Within DFT (r2SCAN), CaScAl4 (F-43m) is found to have a ħω_p of 4.49 eV, a root-mean-square Fermi velocity of 5.24 ×10⁵ m/s and an interconnect figure of merit ρλ of 13.8 ×10⁻¹⁶ Ω m². Within DFT (r2SCAN), Ca3PtIn3Si2 (P-62m) is found to have a ħω_p of 3.23 eV, a root-mean-square Fermi velocity of 5.85 ×10⁵ m/s, an interconnect figure of merit ρλ of 29.8 ×10⁻¹⁶ Ω m², a minimum plasma frequency of 3.22 eV, a largest principal value of ωp of 3.26 eV and a resistivity–mean free path product along the best axis of 26.2 ×10⁻¹⁶ Ω m². SrMg3In9 (C2/m) was studied in DFT (r2SCAN), where its ħω_p equals 5.83 eV, its root-mean-square Fermi velocity equals 9.14 ×10⁵ m/s, its interconnect figure of merit ρλ equals 14.0 ×10⁻¹⁶ Ω m², its minimum plasma frequency equals 5.51 eV, its largest principal value of ωp equals 6.27 eV and its resistivity–mean free path product along the best axis equals 12.5 ×10⁻¹⁶ Ω m². W2MoMn3B4 (Amm2) was studied in DFT (r2SCAN), where its ħω_p equals 2.24 eV, its root-mean-square Fermi velocity equals 2.55 ×10⁵ m/s, its interconnect figure of merit ρλ equals 27.0 ×10⁻¹⁶ Ω m², its minimum plasma frequency equals 2.09 eV, its largest principal value of ωp equals 2.49 eV and its resistivity–mean free path product along the best axis equals 23.1 ×10⁻¹⁶ Ω m². Mn3Ru (Cmcm) was studied in DFT (r2SCAN), where its ħω_p equals 3.55 eV, its root-mean-square Fermi velocity equals 3.33 ×10⁵ m/s, its interconnect figure of merit ρλ equals 14.0 ×10⁻¹⁶ Ω m², its minimum plasma frequency equals 3.34 eV, its largest principal value of ωp equals 3.88 eV and its resistivity–mean free path product along the best axis equals 11.7 ×10⁻¹⁶ Ω m². Sr3Pt2P3 (Cmcm) was studied in DFT (r2SCAN), where its ħω_p equals 2.54 eV, its root-mean-square Fermi velocity equals 4.48 ×10⁵ m/s, its interconnect figure of merit ρλ equals 38.7 ×10⁻¹⁶ Ω m², its minimum plasma frequency equals 1.24 eV, its largest principal value of ωp equals 4.03 eV and its resistivity–mean free path product along the best axis equals 17.3 ×10⁻¹⁶ Ω m². CaLa4Ir2 (Ima2) was studied in DFT (r2SCAN), where its ħω_p equals 1.67 eV, its root-mean-square Fermi velocity equals 2.03 ×10⁵ m/s, its interconnect figure of merit ρλ equals 38.9 ×10⁻¹⁶ Ω m², its minimum plasma frequency equals 1.62 eV, its largest principal value of ωp equals 1.74 eV and its resistivity–mean free path product along the best axis equals 36.9 ×10⁻¹⁶ Ω m². Mo6Fe11C5 (C2/m) was studied in DFT (r2SCAN), where its ħω_p equals 2.25 eV, its root-mean-square Fermi velocity equals 1.94 ×10⁵ m/s, its interconnect figure of merit ρλ equals 20.3 ×10⁻¹⁶ Ω m², its minimum plasma frequency equals 2.19 eV, its largest principal value of ωp equals 2.36 eV and its resistivity–mean free path product along the best axis equals 18.7 ×10⁻¹⁶ Ω m². Within DFT (r2SCAN), Li3MnZr2Se6 (C2/m) is found to have a ħω_p of 1.97 eV, a root-mean-square Fermi velocity of 3.47 ×10⁵ m/s, an interconnect figure of merit ρλ of 45.1 ×10⁻¹⁶ Ω m², a minimum plasma frequency of 0.34 eV, a largest principal value of ωp of 2.41 eV and a resistivity–mean free path product along the best axis of 30.1 ×10⁻¹⁶ Ω m². Within DFT (r2SCAN), La2Ni2In (P4/mbm) is found to have a ħω_p of 3.63 eV, a root-mean-square Fermi velocity of 4.05 ×10⁵ m/s, an interconnect figure of merit ρλ of 16.0 ×10⁻¹⁶ Ω m², a minimum plasma frequency of 3.37 eV, a largest principal value of ωp of 4.11 eV and a resistivity–mean free path product along the best axis of 13.1 ×10⁻¹⁶ Ω m². Sr2IrPt3Ga4 (P-4m2) was studied in DFT (r2SCAN), where its ħω_p equals 3.98 eV, its root-mean-square Fermi velocity equals 5.72 ×10⁵ m/s, its interconnect figure of merit ρλ equals 18.6 ×10⁻¹⁶ Ω m², its minimum plasma frequency equals 3.22 eV, its largest principal value of ωp equals 4.31 eV and its resistivity–mean free path product along the best axis equals 15.4 ×10⁻¹⁶ Ω m². Within DFT (r2SCAN), ScPd2AgGa2 (P-3m1) is found to have a ħω_p of 5.73 eV, a root-mean-square Fermi velocity of 6.98 ×10⁵ m/s, an interconnect figure of merit ρλ of 10.9 ×10⁻¹⁶ Ω m², a minimum plasma frequency of 4.99 eV, a largest principal value of ωp of 6.06 eV and a resistivity–mean free path product along the best axis of 9.83 ×10⁻¹⁶ Ω m².